Simulation summary

crystal & symmetry & method & volume magnetization μ0M [T] & spin polarisation P(EF) [%] \\
\hline
FrCuAm2S4 & Cmcm & r²SCAN+rVV10 & 0.69 & 100 \\